Crystal, Space group, System, Functional, Vacuum work function [eV]
Mn2FeGa, F-43m, "(110) surface, 4.0 Å film", PBEsol, 4.62